First-principles data

Q: What does HSE06 hybrid DFT give for the N–vacancy complex (NO–VGa) in β-Ga2O3 (remark: N_O–v_Ga can rearrange into a lower defect)?
A: The metastable E(3-/2-) - E_VBM is 2.97 eV and the metastable E_CBM - E(3-/2-) is 1.21 eV.

Q: What does r2SCAN meta-GGA give for double perovskite Sr2InTaO6 (at T = 600 K)?
A: The median mean free path of heat-carrying phonons is 11 nm, the median group velocity of heat-carrying phonons is 2.8 km/s and the τ_median of heat-conducting phonons is 3.5 ps.

Q: What does PET-MAD-S 1.6 (machine-learned potential) give for NbSbO5 (space group P4/nmm) (on the lattice of NbVO5)?
A: The bulk elastic modulus is 101 GPa.

Q: What does DFT (PBEsol) give for PbZn3Se2Te2 (space group Amm2) (remark: doubtful)?
A: The low-frequency dielectric constant is 17.9.

Q: What does r2SCAN meta-GGA give for the (112) facet of ordered BeTe0.5Se0.5 (space group P-4m2) (Be2TeSe termination above Be2TeSe, from the bulk band edges)?
A: The conduction band minimum below the vacuum level is 3.32 eV.

Task: estimate the r²SCAN+rVV10 result for BaCuPS4 (space group I-4).
Answer: E_above_hull 128 meV atom⁻¹, atomization energy per atom 4.13 eV/atom and ρ 3.33 g/cm³

Q: What does r²SCAN+rVV10 shifted to the HSE06 gap give for CaPb3Br8 (calcium lead bromide) (space group R-3m)?
A: The E_onset (direct absorption, α = 1/μm) is 3.92 eV, the calculated energy difference ΔE (absorption onset minus band gap) is 0.20 eV, the E_onset (direct absorption, α = 10/μm) is 4.77 eV, the α at 589 nm (direct transitions only) is 0.00 per μm and the maximum theoretical PV efficiency for a 0.5-micrometer-thick absorber (direct absorption only) is 0.1 %.

Q: What does r2SCAN meta-GGA give for the (331) facet of Hf-Mn-Fe compound HfMnFe4 (space group F-43m)?
A: The surface energy per unit area is 2.45 J/m^2.

Q: What does DFT (PBEsol) give for Er3PbB (erbium lead boride) (space group Pm-3m)?
A: The ρ is 9.791 g/cm³, the nearest-neighbor distance averaged over all atoms is 2.686 Å, the a-axis length is 4.961 Å and the average of the 2 shortest interatomic distances from the Er site is 2.480 Å.

Q: What does DFT (PBEsol) give for a neutral Pb vacancy (VPb) in InPb2I5 (indium lead iodide) (space group Fmmm) (32-atom supercell, referenced to the pure elements)?
A: The energy of formation is 2.72 eV.

Task: estimate the r2SCAN meta-GGA result for TaRhIr (space group P63/mmc).
Answer: EFG tensor eigenvalue Vzz for Ta 19.2 ×10²¹ V/m², η of the EFG at Ta 0.00, magnitude of the Ta quadrupole coupling constant 1474 MHz, maximum tantalum nuclear quadrupole resonance (NQR) frequency 316 MHz, EFG tensor eigenvalue Vzz for Rh 8.17 ×10²¹ V/m² and η of the EFG at Rh 0.00

Task: estimate the r2SCAN meta-GGA result for PrCrGe3 (space group P63/mmc) (remark: without LO-TO splitting).
Answer: ω_max(Γ) 283 cm⁻¹

Q: What does Boltzmann equation in r²SCAN+rVV10 give for PaOI2 (space group R3m) (remark: without scattering by spins)?
A: The ratio of maximum to minimum directional lattice thermal conductivity at room temperature from the Boltzmann transport equation with the r2SCAN functional is 8.87, the minimum principal component of κph(300 K) from the BTE at the r²SCAN level is 1.07 W/mK and the average lattice thermal conductivity at room temperature (r2SCAN+rVV10) is 6.7 W/mK.

Q: What does HSE06 with spin–orbit coupling give for ordered In0.75Al0.25Sb (space group P-43m)?
A: The intrinsic thermopower at 600 K is -366 μV/K and the intrinsic thermopower at 900 K is -249 μV/K.

Task: estimate the r2SCAN meta-GGA result for the (11-26) facet of Mn2S3 (manganese sulfide) (space group R-3) (3 S termination above 4 Mn).
Answer: change in distance of the outermost S atoms from the slab midplane on relaxation -0.04 Å

Q: What does r²SCAN+rVV10 give for TlPrIn2I6 (space group R3)?
A: The shortest Pr–I bond length is 3.12 Å, the shortest Tl–I bond length is 3.40 Å and the shortest In–I bond length is 3.42 Å.